First-principles data

| Compound | Space group | Case | Functional | ρ$_{ph}$(77 K) from Ziman's resistivity formula [μΩ·cm] |
|---|---|---|---|---|
| HfTe$_{4}$ | P4/mcc | - | the Boltzmann equation for a metal (r2SCAN, scaled by Ziman's formula, with PBEsol's spin-orbit correction) | 18.03 |
| Ta$_{3}$Ru | P4/mmm | spin-orbit: if heavy | the Boltzmann equation for a metal (r2SCAN, scaled by Ziman's formula, with PBEsol's spin-orbit correction) | 1.34 |